First-principles data

Compound, Symmetry, Method, Result
Co2TlCsBr8, "P-1, triclinic", r²SCAN+U+rVV10 shifted to the HSE06 gap, long-wavelength refractive index 2.14; electronic part of the relative permittivity (ε_el) 4.60; refractive index at a wavelength of 589 nm 2.20; birefringence Δn at long wavelengths 0.056; 589 nm birefringence 0.350; photon energy hν at the 1 per micron onset of direct absorption 1.71 eV
SnCrCuS4, "Imma, orthorhombic", r²SCAN shifted to the HSE06 gap, long-wavelength refractive index 3.02; electronic part of the relative permittivity (ε_el) 9.15; refractive index at a wavelength of 589 nm 3.55; birefringence Δn at long wavelengths 0.061; 589 nm birefringence 0.223; photon energy hν at the 1 per micron onset of direct absorption 1.45 eV
K8Sb2Te, "Immm, orthorhombic", r²SCAN+rVV10 shifted to the HSE06 gap, long-wavelength refractive index 2.36; electronic part of the relative permittivity (ε_el) 5.55; refractive index at a wavelength of 589 nm 2.87; birefringence Δn at long wavelengths 0.039; 589 nm birefringence 0.215; photon energy hν at the 1 per micron onset of direct absorption 1.41 eV
Tl4Dy3YS8, R-3m, r²SCAN+rVV10 shifted to the HSE06 gap, long-wavelength refractive index 2.58; electronic part of the relative permittivity (ε_el) 6.64; refractive index at a wavelength of 589 nm 2.75; birefringence Δn at long wavelengths 0.080; 589 nm birefringence 0.100; photon energy hν at the 1 per micron onset of direct absorption 3.28 eV
MnCaNa2F6, "R3, rhombohedral", r²SCAN+U shifted to the HSE06 gap, long-wavelength refractive index 1.40; electronic part of the relative permittivity (ε_el) 1.97; refractive index at a wavelength of 589 nm 1.41; birefringence Δn at long wavelengths 0.003; 589 nm birefringence 0.003; ν_d 84
CsAlAs2O7, P-1, r²SCAN shifted to the HSE06 gap, long-wavelength refractive index 1.69; electronic part of the relative permittivity (ε_el) 2.86; refractive index at a wavelength of 589 nm 1.71; birefringence Δn at long wavelengths 0.030; 589 nm birefringence 0.031; ν_d 56
TcCa2Na3O6, "C2/m, monoclinic", r²SCAN shifted to the HSE06 gap, long-wavelength refractive index 2.06; electronic part of the relative permittivity (ε_el) 4.26; birefringence Δn at long wavelengths 0.221; 589 nm birefringence 0.834; photon energy hν at the 1 per micron onset of direct absorption 1.76 eV
Cs2PtSe2, Immm, r²SCAN+rVV10 shifted to the HSE06 gap, long-wavelength refractive index 2.39; electronic part of the relative permittivity (ε_el) 5.70; refractive index at a wavelength of 589 nm 2.58; birefringence Δn at long wavelengths 0.567; 589 nm birefringence 0.783; photon energy hν at the 1 per micron onset of direct absorption 2.67 eV
Tl3LiTe2S6, "C2/m, monoclinic", r²SCAN shifted to the HSE06 gap, long-wavelength refractive index 4.02; electronic part of the relative permittivity (ε_el) 16.2; refractive index at a wavelength of 589 nm 5.09; birefringence Δn at long wavelengths 0.288; 589 nm birefringence 0.525; photon energy hν at the 1 per micron onset of direct absorption 0.97 eV
Li2NpSn3Se6, C2/m, r²SCAN+rVV10 shifted to the HSE06 gap, long-wavelength refractive index 3.35; electronic part of the relative permittivity (ε_el) 11.2; refractive index at a wavelength of 589 nm 3.21; birefringence Δn at long wavelengths 0.237; 589 nm birefringence 0.211; photon energy hν at the 1 per micron onset of direct absorption 1.23 eV
Ca2Rb2CsF7, "I4/mmm, tetragonal", r²SCAN shifted to the HSE06 gap, long-wavelength refractive index 1.45; electronic part of the relative permittivity (ε_el) 2.12; refractive index at a wavelength of 589 nm 1.46; birefringence Δn at long wavelengths 0.003; 589 nm birefringence 0.003; ν_d 94
yttrium thiophosphate, "P-1, triclinic", r²SCAN+rVV10 shifted to the HSE06 gap, long-wavelength refractive index 2.29; electronic part of the relative permittivity (ε_el) 5.24; refractive index at a wavelength of 589 nm 2.39; birefringence Δn at long wavelengths 0.149; 589 nm birefringence 0.172; ν_d 18
calcium indate, "Cmcm, orthorhombic", r²SCAN shifted to the HSE06 gap, long-wavelength refractive index 1.98; electronic part of the relative permittivity (ε_el) 3.94; refractive index at a wavelength of 589 nm 2.03; birefringence Δn at long wavelengths 0.031; 589 nm birefringence 0.029; ν_d 27
U2NaO2Br6, "Immm, orthorhombic", r²SCAN+rVV10 shifted to the HSE06 gap, long-wavelength refractive index 2.23; electronic part of the relative permittivity (ε_el) 4.99; refractive index at a wavelength of 589 nm 1.74; birefringence Δn at long wavelengths 0.844; 589 nm birefringence 0.918
TaYON2, "Pnma, orthorhombic", r²SCAN shifted to the HSE06 gap, long-wavelength refractive index 2.85; electronic part of the relative permittivity (ε_el) 8.11; refractive index at a wavelength of 589 nm 3.29; birefringence Δn at long wavelengths 0.580; 589 nm birefringence 1.206; photon energy hν at the 1 per micron onset of direct absorption 2.13 eV
C32H28N6NiO4, "P-1, triclinic", r²SCAN+rVV10 shifted to the HSE06 gap, long-wavelength refractive index 1.76; electronic part of the relative permittivity (ε_el) 3.11; refractive index at a wavelength of 589 nm 1.80; birefringence Δn at long wavelengths 0.226; 589 nm birefringence 0.249; ν_d 27
tetragonal double perovskite GaSr2SbO6, -, r²SCAN shifted to the HSE06 gap, long-wavelength refractive index 1.93; electronic part of the relative permittivity (ε_el) 3.72; refractive index at a wavelength of 589 nm 1.96; birefringence Δn at long wavelengths 0.005; 589 nm birefringence 0.004; ν_d 34
YTl2KBr6, "R3, rhombohedral", r²SCAN shifted to the HSE06 gap + SOC, long-wavelength refractive index 1.90; electronic part of the relative permittivity (ε_el) 3.61; refractive index at a wavelength of 589 nm 1.96; birefringence Δn at long wavelengths 0.044; 589 nm birefringence 0.052; ν_d 20
CdC6O4Cl2·3H2O, "C2/c, monoclinic", r²SCAN+rVV10 shifted to the HSE06 gap, long-wavelength refractive index 1.87; electronic part of the relative permittivity (ε_el) 3.50; refractive index at a wavelength of 589 nm 2.03; birefringence Δn at long wavelengths 0.399; 589 nm birefringence 0.559; photon energy hν at the 1 per micron onset of direct absorption 2.27 eV
Cs2CaAg2(SCN)6·2H2O, "P2_1/c, monoclinic", r²SCAN+rVV10 shifted to the HSE06 gap, long-wavelength refractive index 1.84; electronic part of the relative permittivity (ε_el) 3.38; refractive index at a wavelength of 589 nm 1.89; birefringence Δn at long wavelengths 0.251; 589 nm birefringence 0.280; ν_d 23
TiNpKO5, "C2/c, monoclinic", r²SCAN shifted to the HSE06 gap, long-wavelength refractive index 1.95; electronic part of the relative permittivity (ε_el) 3.82; refractive index at a wavelength of 589 nm 2.02; birefringence Δn at long wavelengths 0.137; 589 nm birefringence 0.182; photon energy hν at the 1 per micron onset of direct absorption 2.98 eV
MnNaBr3, "R-3, rhombohedral", r²SCAN+U+rVV10 shifted to the HSE06 gap, long-wavelength refractive index 1.84; electronic part of the relative permittivity (ε_el) 3.37; refractive index at a wavelength of 589 nm 1.87; birefringence Δn at long wavelengths 0.011; 589 nm birefringence 0.012; ν_d 31
NaUO5C, "Pmn2_1, orthorhombic", r²SCAN+U shifted to the HSE06 gap, long-wavelength refractive index 1.68; electronic part of the relative permittivity (ε_el) 2.82; refractive index at a wavelength of 589 nm 1.70; birefringence Δn at long wavelengths 0.131; 589 nm birefringence 0.134; ν_d 54
ScCuTe2, "P3m1, trigonal", r²SCAN+rVV10 shifted to the HSE06 gap, long-wavelength refractive index 3.46; electronic part of the relative permittivity (ε_el) 12.0; refractive index at a wavelength of 589 nm 4.26; birefringence Δn at long wavelengths 0.035; 589 nm birefringence 0.012; photon energy hν at the 1 per micron onset of direct absorption 1.48 eV
C10H11N3O5, "P-1, triclinic", r²SCAN+rVV10 shifted to the HSE06 gap, long-wavelength refractive index 1.75; electronic part of the relative permittivity (ε_el) 3.08; refractive index at a wavelength of 589 nm 1.81; birefringence Δn at long wavelengths 0.370; 589 nm birefringence 0.438; ν_d 18
Bi2SbS4Br, "C2/m, monoclinic", r²SCAN+rVV10 shifted to the HSE06 gap, long-wavelength refractive index 3.74; electronic part of the relative permittivity (ε_el) 14.0; refractive index at a wavelength of 589 nm 4.16; birefringence Δn at long wavelengths 0.275; 589 nm birefringence 0.615; photon energy hν at the 1 per micron onset of direct absorption 1.18 eV
TlNpSbO6, Imma, r²SCAN shifted to the HSE06 gap, long-wavelength refractive index 2.06; electronic part of the relative permittivity (ε_el) 4.25; refractive index at a wavelength of 589 nm 2.14; birefringence Δn at long wavelengths 0.032; 589 nm birefringence 0.048; ν_d 19
C9H7FO, "P-1, triclinic", r²SCAN+rVV10 shifted to the HSE06 gap, long-wavelength refractive index 1.75; electronic part of the relative permittivity (ε_el) 3.05; refractive index at a wavelength of 589 nm 1.79; birefringence Δn at long wavelengths 0.381; 589 nm birefringence 0.428; ν_d 24
CH3ON5, Cc, r²SCAN+rVV10 shifted to the HSE06 gap, long-wavelength refractive index 1.74; electronic part of the relative permittivity (ε_el) 3.03; refractive index at a wavelength of 589 nm 1.78; birefringence Δn at long wavelengths 0.319; 589 nm birefringence 0.354; ν_d 26
Sr2RbCs2Cl7, "I4/mmm, tetragonal", r²SCAN+rVV10 shifted to the HSE06 gap, long-wavelength refractive index 1.58; electronic part of the relative permittivity (ε_el) 2.50; refractive index at a wavelength of 589 nm 1.60; birefringence Δn at long wavelengths 0.006; 589 nm birefringence 0.006; ν_d 47
U5Na7Si4O24, "P-1, triclinic", r²SCAN+U shifted to the HSE06 gap, long-wavelength refractive index 1.79; electronic part of the relative permittivity (ε_el) 3.21; refractive index at a wavelength of 589 nm 1.83; birefringence Δn at long wavelengths 0.132; 589 nm birefringence 0.138; photon energy hν at the 1 per micron onset of direct absorption 4.02 eV
Rb4FrI5, "R-3m, rhombohedral", r²SCAN+rVV10 shifted to the HSE06 gap, long-wavelength refractive index 1.70; electronic part of the relative permittivity (ε_el) 2.91; refractive index at a wavelength of 589 nm 1.74; birefringence Δn at long wavelengths 0.003; 589 nm birefringence 0.004; ν_d 27